We ran HSE06 under pressure (with r²SCAN+rVV10's cells and pressures) on vacancy-ordered double perovskite Cs2TeI6 and found that its dE_g/d ln V of the lowest direct gap (HSE06) is 1.51 eV.
When CsNa2Pb2Cl7 in I4/mmm is calculated with HSE06 under pressure (with PBEsol's cells and pressures), the dE_g/d ln V of the lowest direct gap (HSE06) is 2.27 eV.